{"formula": "Ca2La3Si3O13", "sg": "No. 176", "xc": "r2SCAN", "electric field gradient Vzz at Ca [×10²¹ V/m²]": -3.59, "asymmetry parameter of the electric field gradient at Ca": 0.00, "absolute value of eQV_zz/h at the calcium nucleus [MHz]": 3.54, "highest Ca NQR frequency [MHz]": 0.758, "electric field gradient Vzz at La [×10²¹ V/m²]": -14.5, "asymmetry parameter of the electric field gradient at La": 0.09}
{"formula": "BaPd2Zn2 intermetallic", "sg": "No. 70", "xc": "r2SCAN", "electric field gradient Vzz at Ba [×10²¹ V/m²]": -7.13, "asymmetry parameter of the electric field gradient at Ba": 0.65, "absolute value of eQV_zz/h at the barium nucleus [MHz]": 40.7, "highest Ba NQR frequency [MHz]": 21.7, "electric field gradient Vzz at Pd [×10²¹ V/m²]": 9.13, "asymmetry parameter of the electric field gradient at Pd": 0.98}
{"formula": "Ti3Ni2IrAl3 intermetallic", "sg": "No. 189", "xc": "r2SCAN", "electric field gradient Vzz at Ti [×10²¹ V/m²]": -1.39, "asymmetry parameter of the electric field gradient at Ti": 0.55, "absolute value of eQV_zz/h at the titanium nucleus [MHz]": 8.33, "highest Ti NQR frequency [MHz]": 1.73, "electric field gradient Vzz at Ni [×10²¹ V/m²]": 3.99, "asymmetry parameter of the electric field gradient at Ni": 0.00}
{"formula": "La2Pt4ZnAl3 intermetallic", "sg": "No. 115", "xc": "r2SCAN", "electric field gradient Vzz at La [×10²¹ V/m²]": -5.18, "asymmetry parameter of the electric field gradient at La": 0.55, "absolute value of eQV_zz/h at the lanthanum nucleus [MHz]": 25.8, "highest La NQR frequency [MHz]": 5.36, "electric field gradient Vzz at Zn [×10²¹ V/m²]": 3.10, "asymmetry parameter of the electric field gradient at Zn": 0.00}
{"formula": "Y2Ir4GeSi3", "sg": "No. 115", "xc": "r2SCAN", "electric field gradient Vzz at Y [×10²¹ V/m²]": 4.16, "asymmetry parameter of the electric field gradient at Y": 0.16, "electric field gradient Vzz at Ge [×10²¹ V/m²]": -4.50, "asymmetry parameter of the electric field gradient at Ge": 0.00, "absolute value of eQV_zz/h at the germanium nucleus [MHz]": 21.3, "highest Ge NQR frequency [MHz]": 3.55}
{"formula": "potassium cerium magnesium sulfide (K3Ce3MgS8)", "sg": "No. 166", "xc": "r2SCAN+rVV10", "electric field gradient Vzz at K [×10²¹ V/m²]": -1.74, "asymmetry parameter of the electric field gradient at K": 0.40, "absolute value of eQV_zz/h at the potassium nucleus [MHz]": 2.54, "highest K NQR frequency [MHz]": 1.30, "electric field gradient Vzz at Mg [×10²¹ V/m²]": 0.20, "asymmetry parameter of the electric field gradient at Mg": 0.00}
{"formula": "Sr2NiZn6Ga intermetallic", "sg": "No. 166", "xc": "r2SCAN", "electric field gradient Vzz at Sr [×10²¹ V/m²]": -5.19, "asymmetry parameter of the electric field gradient at Sr": 0.00, "absolute value of eQV_zz/h at the strontium nucleus [MHz]": 38.2, "highest Sr NQR frequency [MHz]": 6.37, "electric field gradient Vzz at Ni [×10²¹ V/m²]": 0.23, "asymmetry parameter of the electric field gradient at Ni": 0.00}
{"formula": "CaIrIn4", "sg": "Cmcm", "xc": "r2SCAN", "electric field gradient Vzz at Ca [×10²¹ V/m²]": 2.62, "asymmetry parameter of the electric field gradient at Ca": 0.01, "absolute value of eQV_zz/h at the calcium nucleus [MHz]": 2.59, "highest Ca NQR frequency [MHz]": 0.554}
{"formula": "C16H19NO3", "sg": "P-1", "xc": "r2SCAN+rVV10", "electric field gradient Vzz at N [×10²¹ V/m²]": -13.1, "asymmetry parameter of the electric field gradient at N": 0.63, "absolute value of eQV_zz/h at the nitrogen nucleus [MHz]": 6.49, "highest N NQR frequency [MHz]": 5.90}
{"formula": "FeCrO4F", "sg": "No. 15", "xc": "r2SCAN+U", "electric field gradient Vzz at F [×10²¹ V/m²]": 11.6, "asymmetry parameter of the electric field gradient at F": 0.19}
{"formula": "sodium thallium neptunium telluride (NaTl3Np2Te6)", "sg": "No. 12", "xc": "r2SCAN+rVV10", "electric field gradient Vzz at Na [×10²¹ V/m²]": -0.183, "asymmetry parameter of the electric field gradient at Na": 0.61, "absolute value of eQV_zz/h at the sodium nucleus [MHz]": 0.461, "highest Na NQR frequency [MHz]": 0.244}
{"formula": "potassium palladium oxide (KPd2O3)", "sg": "No. 166", "xc": "r2SCAN", "electric field gradient Vzz at K [×10²¹ V/m²]": -3.51, "asymmetry parameter of the electric field gradient at K": 0.00, "absolute value of eQV_zz/h at the potassium nucleus [MHz]": 5.11, "highest K NQR frequency [MHz]": 2.56, "electric field gradient Vzz at O [×10²¹ V/m²]": 4.66, "asymmetry parameter of the electric field gradient at O": 0.93}